DFT results

Compound & Space group & Case & Theory & Valence band maximum below the vacuum level [eV] \\
\hline
Ge4Sb2Te7 & R-3m, No. 166 & (0001) slab, Te termination above Sb, from the bulk band edges & r2SCAN+rVV10 & 4.40 \\
Ag2PO3F & C2/c, No. 15 & (1 0 0) slab, O (out of OF) termination above P, O, F (out of OF) and Ag, from the bulk band edges & r2SCAN & 7.31 \\
AgMnPO4 & P-1, No. 2 & (0 0 1) slab, O termination above P, from the bulk band edges & r2SCAN+U & 6.57 \\
AgCu2TaSe4 & P-42m & (100) surface, ending in half a plane of Cu over 2 Se, from the bulk band edges & HSE06 & 5.07 \\